r²SCAN run on Sc2Zn2Sn (P4/mbm) (remark: metallic, and in good metals electrons carry most of the heat) finished: bulk modulus divided by modulus of rigidity = 1.51, longitudinal sound velocity vL = 5.22 km s⁻¹, shear wave velocity = 3.09 km s⁻¹, average speed of sound = 3.43 km s⁻¹, Debye temperature θD = 379 K, κph,min = 0.88 W/(m·K)
r²SCAN run on Heusler Co2TiGa (remark: metallic, and in good metals electrons carry most of the heat) finished: bulk modulus divided by modulus of rigidity = 1.60, longitudinal sound velocity vL = 6.38 km s⁻¹, shear wave velocity = 3.73 km s⁻¹, average speed of sound = 4.13 km s⁻¹, Debye temperature θD = 533 K, κph,min = 1.4 W/(m·K)
r²SCAN+rVV10 run on C9H9ClCuN5 (P-1) finished: bulk modulus divided by modulus of rigidity = 2.29, longitudinal sound velocity vL = 4.27 km s⁻¹, shear wave velocity = 2.24 km s⁻¹, average speed of sound = 2.51 km s⁻¹, Debye temperature θD = 345 K, κph,min = 1.0 W/(m·K)
r²SCAN run on BaCaF4 (P4/mmm) finished: bulk modulus divided by modulus of rigidity = 2.34, longitudinal sound velocity vL = 5.14 km s⁻¹, shear wave velocity = 2.68 km s⁻¹, average speed of sound = 3.00 km s⁻¹, Debye temperature θD = 351 K, κph,min = 0.90 W/(m·K)
r²SCAN run on CaTiPt2Ga2 (P-3m1) (remark: metallic, and in good metals electrons carry most of the heat) finished: bulk modulus divided by modulus of rigidity = 2.59, longitudinal sound velocity vL = 4.03 km s⁻¹, shear wave velocity = 2.03 km s⁻¹, average speed of sound = 2.28 km s⁻¹, Debye temperature θD = 257 K, κph,min = 0.64 W/(m·K)
r²SCAN run on ScZrGe4 (Amm2) (remark: metallic, and in good metals electrons carry most of the heat) finished: bulk modulus divided by modulus of rigidity = 1.37, longitudinal sound velocity vL = 5.52 km s⁻¹, shear wave velocity = 3.36 km s⁻¹, average speed of sound = 3.71 km s⁻¹, Debye temperature θD = 419 K, κph,min = 0.98 W/(m·K)
r²SCAN run on La2Y2Ag (I4/mmm) (remark: metallic, and in good metals electrons carry most of the heat) finished: bulk modulus divided by modulus of rigidity = 1.65, longitudinal sound velocity vL = 3.47 km s⁻¹, shear wave velocity = 2.01 km s⁻¹, average speed of sound = 2.23 km s⁻¹, Debye temperature θD = 211 K, κph,min = 0.42 W/(m·K)
r²SCAN run on Ba2MnIr3O12 (R-3m) (remark: metallic, and in good metals electrons carry most of the heat) finished: bulk modulus divided by modulus of rigidity = 1.60, longitudinal sound velocity vL = 5.40 km s⁻¹, shear wave velocity = 3.16 km s⁻¹, average speed of sound = 3.50 km s⁻¹, Debye temperature θD = 438 K, κph,min = 1.2 W/(m·K)
r²SCAN run on LaSc2MgPt2 (P-3m1) (remark: metallic, and in good metals electrons carry most of the heat) finished: bulk modulus divided by modulus of rigidity = 3.30, longitudinal sound velocity vL = 3.61 km s⁻¹, shear wave velocity = 1.68 km s⁻¹, average speed of sound = 1.89 km s⁻¹, Debye temperature θD = 201 K, κph,min = 0.49 W/(m·K)
r²SCAN run on NiPd4Cu4 (I4/mmm) (remark: metallic, and in good metals electrons carry most of the heat) finished: bulk modulus divided by modulus of rigidity = 2.90, longitudinal sound velocity vL = 4.91 km s⁻¹, shear wave velocity = 2.39 km s⁻¹, average speed of sound = 2.68 km s⁻¹, Debye temperature θD = 340 K, κph,min = 0.97 W/(m·K)
r²SCAN run on EuZn5 (P6/mmm) (remark: metallic, and in good metals electrons carry most of the heat) finished: bulk modulus divided by modulus of rigidity = 1.69, longitudinal sound velocity vL = 4.13 km s⁻¹, shear wave velocity = 2.37 km s⁻¹, average speed of sound = 2.64 km s⁻¹, Debye temperature θD = 302 K, κph,min = 0.73 W/(m·K)
r²SCAN run on magnesium cyanamide (Pnma) finished: bulk modulus divided by modulus of rigidity = 1.64, longitudinal sound velocity vL = 8.01 km s⁻¹, shear wave velocity = 4.65 km s⁻¹, average speed of sound = 5.16 km s⁻¹, Debye temperature θD = 700 K, κph,min = 2.0 W/(m·K)